First-principles data

crystal & space group & method & softest optical mode frequency at q = 0 (negative if unstable) [cm-1] & mean linear thermal expansivity at 300 K [10⁻⁶/K] & Gruneisen gamma at 300 K & molar heat capacity at constant pressure and 300 K [J/(mol K)] & entropy at 298.15 K [J/(mol K)] & experiment \\
\hline
Heusler LuCu2In & Fm-3m & DFT-PBEsol & 119.6 & 15.49 & 2.005 & 100.52 & 164.16 & - \\
dolomite-type MgB$_{2}$SnO$_{6}$ & - & DFT-PBEsol & 206.8 & 6.756 & 1.063 & 156.6 & 131.8 & linear thermal expansion coefficient = 4.6 10⁻⁶/K (along a) \\
pyrite-type NiAs$_{2}$ & Pa-3 & PET-OMAD-S (machine-learned potential) & 96.89 & 8.789 & 1.311 & 70.05 & 89.10 & - \\
Mo$_{3}$Cu & Pm-3m & PET-OMAD-S (machine-learned potential) & 181.4 & 8.546 & 2.180 & 95.24 & 125.56 & - \\